r2SCAN run on MoSeBr [F-43m] finished: minimum molybdenum–selenium bond distance d_min = 2.45 angstrom, minimum molybdenum–bromine bond distance d_min = 2.82 angstrom
r2SCAN run on CaLaY [I4mm, No. 107] finished: minimum lanthanum–yttrium bond distance d_min = 3.62 angstrom, closest Ca–Ca contact distance = 3.75 angstrom
r2SCAN run on Ca₃Mg₄ [I4/mmm, No. 139] finished: closest Mg–Mg contact distance = 3.09 angstrom, minimum calcium–magnesium bond distance d_min = 3.46 angstrom
r2SCAN+rVV10 run on allochalcoselite (Cl₅Cu₆O₈PbSe₂) finished: minimum selenium–oxygen bond distance d_min = 1.69 angstrom, minimum copper–oxygen bond distance d_min = 1.89 angstrom, minimum copper–chlorine bond distance d_min = 2.09 angstrom, minimum lead–oxygen bond distance d_min = 2.41 angstrom
r2SCAN run on Bi₂Hf₃ZnZr₃ [P-62m, No. 189] finished: minimum hafnium–zinc bond distance d_min = 2.66 angstrom, minimum hafnium–bismuth bond distance d_min = 3.02 angstrom, minimum zirconium–zinc bond distance d_min = 3.05 angstrom
r2SCAN run on EuKO₈S₂ [P-1, No. 2] finished: minimum sulfur–oxygen bond distance d_min = 1.47 angstrom, minimum europium–oxygen bond distance d_min = 2.35 angstrom, minimum potassium–oxygen bond distance d_min = 2.65 angstrom
r2SCAN+rVV10 run on AgCl₄K₂Na [Imma, No. 74] finished: minimum silver–chlorine bond distance d_min = 2.81 angstrom, minimum sodium–chlorine bond distance d_min = 2.82 angstrom, minimum potassium–chlorine bond distance d_min = 3.05 angstrom
r2SCAN run on Sc2Zn4Al3 [Cmce] finished: minimum zinc–aluminum bond distance d_min = 2.51 angstrom, minimum scandium–zinc bond distance d_min = 2.96 angstrom
r2SCAN run on Al₂Rh₃Sr [P6/mmm, No. 191] finished: minimum rhodium–aluminum bond distance d_min = 2.49 angstrom, minimum strontium–aluminum bond distance d_min = 3.31 angstrom
r2SCAN run on BiCa₂IrO₈ [Cmmm, No. 65] finished: minimum iridium–oxygen bond distance d_min = 1.79 angstrom, minimum bismuth–oxygen bond distance d_min = 2.02 angstrom, minimum calcium–oxygen bond distance d_min = 2.22 angstrom
r2SCAN run on BaCa₂H₁₄Ti₂ [I4/mmm, No. 139] finished: minimum titanium–hydrogen bond distance d_min = 1.82 angstrom, minimum calcium–hydrogen bond distance d_min = 2.36 angstrom, minimum barium–hydrogen bond distance d_min = 2.74 angstrom
r2SCAN run on CaIn₃Rh₄ [P4/mmm, No. 123] finished: minimum rhodium–indium bond distance d_min = 2.75 angstrom, minimum calcium–rhodium bond distance d_min = 2.86 angstrom
r2SCAN+rVV10 run on C14H26Cl4Hg2N2O4P2S2 [P-1] finished: minimum nitrogen–hydrogen bond distance d_min = 1.02 angstrom, minimum hydrogen–carbon bond distance d_min = 1.08 angstrom, closest C–C contact distance = 1.39 angstrom, minimum carbon–oxygen bond distance d_min = 1.47 angstrom, minimum phosphorus–oxygen bond distance d_min = 1.57 angstrom, minimum phosphorus–sulfur bond distance d_min = 1.99 angstrom
r2SCAN run on Fe2Rh6Pd [C2/m] finished: minimum iron–rhodium bond distance d_min = 2.65 angstrom, closest Rh–Rh contact distance = 2.65 angstrom, minimum rhodium–palladium bond distance d_min = 2.68 angstrom
r2SCAN run on BaGa₆Pd₄ [P-6m2, No. 187] finished: minimum palladium–gallium bond distance d_min = 2.59 angstrom, minimum barium–gallium bond distance d_min = 3.33 angstrom
r2SCAN+rVV10 run on Na₂Te₄TmY [P2/m, No. 10] finished: minimum thulium–tellurium bond distance d_min = 3.05 angstrom, minimum yttrium–tellurium bond distance d_min = 3.08 angstrom, minimum sodium–tellurium bond distance d_min = 3.19 angstrom
r2SCAN run on AuCaLaSn [F-43m, No. 216] finished: minimum calcium–gold bond distance d_min = 3.31 angstrom, minimum calcium–tin bond distance d_min = 3.31 angstrom, minimum lanthanum–gold bond distance d_min = 3.31 angstrom
r2SCAN run on Nb₈V [I4/mmm, No. 139] finished: minimum niobium–vanadium bond distance d_min = 2.80 angstrom, closest Nb–Nb contact distance = 2.82 angstrom
r2SCAN run on BIr₂Mg₂Sr [P4/mmm, No. 123] finished: minimum iridium–boron bond distance d_min = 2.11 angstrom, minimum magnesium–iridium bond distance d_min = 2.63 angstrom, minimum strontium–boron bond distance d_min = 3.14 angstrom
r2SCAN run on KO₄PaRb₂ [P2/m, No. 10] finished: minimum protactinium–oxygen bond distance d_min = 2.04 angstrom, minimum potassium–oxygen bond distance d_min = 2.69 angstrom, minimum rubidium–oxygen bond distance d_min = 2.80 angstrom
r2SCAN run on orthorhombic perovskite CaO₃Zr finished: minimum zirconium–oxygen bond distance d_min = 2.10 angstrom, minimum calcium–oxygen bond distance d_min = 2.33 angstrom
r2SCAN run on GeO₃Sr [C2/c, No. 15] finished: minimum germanium–oxygen bond distance d_min = 1.70 angstrom, minimum strontium–oxygen bond distance d_min = 2.39 angstrom
r2SCAN run on Ir₂Mg₂Zn₃ [C2/m, No. 12] finished: minimum iridium–zinc bond distance d_min = 2.53 angstrom, minimum magnesium–iridium bond distance d_min = 2.64 angstrom
r2SCAN+U run on CeNp3O8 [Cmmm] finished: minimum neptunium–oxygen bond distance d_min = 2.35 angstrom, minimum cerium–oxygen bond distance d_min = 2.36 angstrom